DFT results

DFT (r2SCAN) run on MnSe4Zn3 (001) (I-42m), outermost layer a half layer of Zn, subsurface 2 Se finished: outward relaxation of surface Zn atoms relative to the slab center = -1.25 Å
DFT (r2SCAN) run on AgCu2S4Sb (001) (I-42m), outermost layer a half layer of Cu, subsurface 2 S finished: outward relaxation of surface Cu atoms relative to the slab center = -1.10 Å